With r2SCAN with spin–orbit coupling, we obtain for YCo₃Cu₂ [P6/mmm, no. 191] an orbital moments (spins along c, Co) of 0.067 μB and an orbital moments (spins along a, Co) of 0.065 μB.
Calculations on MgCoIn₂ [Cmcm, no. 63] with r2SCAN with spin–orbit coupling yield an orbital moments (spins along a, Co) of 0.084 μB.
Calculations on YCo [Pm-3m, no. 221] with r2SCAN with spin–orbit coupling yield an orbital moments (spins along c, Co) of 0.052 μB and an orbital moments (spins along a, Co) of 0.056 μB.
With r2SCAN with spin–orbit coupling, we obtain for La₂CrAl₃ [R-3m, no. 166] an orbital moments (spins along c, Cr) of -0.037 μB and an orbital moments (spins along a, Cr) of -0.026 μB.
With r2SCAN with spin–orbit coupling, we obtain for Y₂Fe₂Ir₃B₄ [Fmmm, no. 69] an orbital moments (spins along c, Fe) of 0.051 μB.
Calculations on CuGaCr4Se8 [F-43m] with r2SCAN with spin–orbit coupling yield an orbital moments (spins along a, Cu) of 0.006 μB and an orbital moments (spins along a, Cr) of -0.004 μB.
With r2SCAN with spin–orbit coupling, we obtain for Zr₅Mn₄Pd [P4/mmm, no. 123] an orbital moments (spins along c, Pd) of 0.004 μB and an orbital moments (spins along a, Pd) of 0.008 μB.
With r2SCAN with spin–orbit coupling, we obtain for CoNi₆Al [P4/mmm, no. 123] an orbital moments (spins along c, Co) of 0.073 μB and an orbital moments (spins along a, Co) of 0.080 μB.
With r2SCAN with spin–orbit coupling, we obtain for Y₄MnGa₁₂ [Im-3m, no. 229] an orbital moments (spins along a, Mn) of 0.010 μB.
With r2SCAN with spin–orbit coupling, we obtain for V₃Fe₄ [R-3, no. 148] an orbital moments (spins along c, V) of -0.025 μB and an orbital moments (spins along a, V) of -0.025 μB.
Calculations on YTaFe2 [P4/mmm] with r2SCAN with spin–orbit coupling yield an orbital moments (spins along c, Fe) of 0.055 μB and an orbital moments (spins along [110], Fe) of 0.064 μB.
Calculations on Co₂RhGa₃ [P4/mmm, no. 123] with r2SCAN with spin–orbit coupling yield an orbital moments (spins along c, Co) of 0.026 μB and an orbital moments (spins along a, Co) of 0.028 μB.